Computed values

Ru<sub>2</sub>SbTa (#123), on the lattice of HfRu2Sb by PBEsol+DMFT => electronic heat capacity coefficient γ 12.068 mJ/(mol K²)
Mo<sub>2</sub>Se<sub>4</sub>Te<sub>4</sub>TiV (#156), 1 + 1 superlattice by PBEsol+DMFT => electronic heat capacity coefficient γ 22.09 mJ/(mol K²)